Simulation summary

## Al1 Cu1 F4 (space group Cmmm, No. 65)
SevenNet-l3i5 (machine-learned potential) results
unit cell volume (12 atoms): 150.1 Å³
volume per atom: 12.51 Å³

## Ba2HfZrO6 (space group P4/mmm)
SevenNet-l3i5 (machine-learned potential) results
unit cell volume: 151.3 Å³
number of formula units Z: 1

## Al1 Ga1 Se4 Y6 (space group C2/m, No. 12)
DFT-r2SCAN results
unit cell volume (24 atoms): 597.4 Å³

## Cd1 I3 K1 (space group Pm-3m, No. 221)
DFT-PBEsol results
unit cell volume (Z = 1): 201.7 Å³

## As1 I6 Sb1 (space group R3, No. 146)
MACE-MPA-0+D3(BJ) (machine-learned potential) results
unit cell volume (hexagonal axes): 902.3 Å³
number of formula units Z: 3

## Ga1 O8 V4 (space group C2, No. 5)
DFT-r2SCAN results
unit cell volume: 280.3 Å³
number of formula units Z: 2

## V2 W3 (space group R-3m, No. 166)
MACE-MPA-0 (machine-learned potential) results
unit cell volume (hexagonal axes): 226.9 Å³
number of atoms in the cell: 15
volume per atom: 15.13 Å³

## C1 Cr2 Ge2 Y2 (space group C2/m, No. 12)
DFT-r2SCAN results
unit cell volume (14 atoms): 243.0 Å³